First-principles data

## monoclinic Li2ScZrSb8O15N in C2, #5, gap: HSE06, wavelength: 589, thickness: 500
an independent-particle absorption spectrum (r²SCAN+rVV10, shifted to HSE06's gap) results
computed absorption onset relative to the band gap: 0.22 eV
real refractive index (589 nm): 2.22
optical birefringence at 589 nm: 0.068